First-principles data

SevenNet-0 (machine-learned potential) predicts that Ca4SOF4 in C2/m has a cell volume V (20 atoms) of 319.1 Å³.

r²SCAN predicts that Ba2ZrTaO6 in Fm-3m has a volume of the conventional unit cell of 572.2 Å³ and a number of atoms in the cell of 40.

MS0 predicts that C40 chromium disilicide has a unit-cell volume (Z = 3) of 104.7 Å³.

r2SCANh gives ZnUO4 (zinc uranate) in P2_1/c a unit cell volume (12 atoms) of 157.1 Å³ and a volume per atom of 13.09 Å³.

LDA gives BeCd2STe2 in Cm a unit cell volume (Z = 2) of 304.7 Å³ and a volume per atom of 25.39 Å³.

r2SCAN+U predicts that CoKCl4 in F222 has a unit cell volume of 1097 Å³ and a number of formula units Z of 4.

r²SCAN gives GaAl2In2N4As in Imm2 a volume of the conventional unit cell (20 atoms) of 285.7 Å³.

PBEsol0 gives PbHfO4 in I4_1md a unit cell volume of 309.5 Å³ and a number of formula units Z of 4.

r²SCAN gives Nb3Au in Pm-3n a unit cell volume (8 atoms) of 141.9 Å³.

r²SCAN predicts that CuNd2CsSe4 in Cmcm has a unit cell volume of 936.0 Å³, a number of formula units Z of 4 and a volume per atom of 29.25 Å³.

r²SCAN gives MoTaSe2S2 in P2/c a cell volume V (24 atoms) of 506.6 Å³ and a volume per atom of 21.11 Å³.

GGA-PBEsol gives BaSrAl4S4Se4 in C222 a unit cell volume of 714.4 Å³ and a number of atoms in the cell of 28.

HSEsol predicts that V6BaO11 in P6_3/mmc has a cell volume (Z = 2) of 380.2 Å³.

r²SCAN gives Al6Fe5 in I4/mmm a unit cell volume of 271.3 Å³ and a number of atoms in the cell of 22.

r2SCAN+U predicts that W3Tl2O12 in C2/c has a volume of the unit cell (68 atoms) of 920.0 Å³.

GGA-PBEsol gives Pd2CaP4 in I4/mmm a unit cell volume (14 atoms) of 260.2 Å³.

r2SCAN+rVV10 predicts that Si2O3(OH)2·3H2O in P1 has a cell volume (Z = 1) of 196.0 Å³.

MACE-MPA-0 (machine-learned potential) predicts that Cu2SSe in P-6m2 (remark: doubtful: it relaxed to a cell whose proportions differ from the given one's by over 8%) has a unit-cell volume of 64.11 Å³ and a number of formula units Z of 1.

PET-OMat-S (machine-learned potential) gives CdSr4S5 in I4/mmm a volume of the unit cell of 532.6 Å³ and a number of formula units Z of 2.

r²SCAN gives Sn4Co in Ccce a unit-cell volume of 447.4 Å³ and a number of atoms in the cell of 20.

r²SCAN predicts that Mg2La5N6 in P6_3/mmc has a conventional cell volume of 440.4 Å³, a number of atoms in the cell of 26 and a volume per atom of 16.94 Å³.

GGA-PBEsol predicts that Pu (plutonium) in Fm-3m (remark: not the ground state) has a cell volume V (4 atoms) of 83.33 Å³ and a volume per atom of 20.83 Å³.

LDA predicts that Al3ScN4 in Pm-3m has a unit-cell volume of 71.46 Å³ and a number of formula units Z of 1.

LDA predicts that Ga2Y3SiGe in Cm has a volume of the unit cell (14 atoms) of 289.1 Å³ and a volume per atom of 20.65 Å³.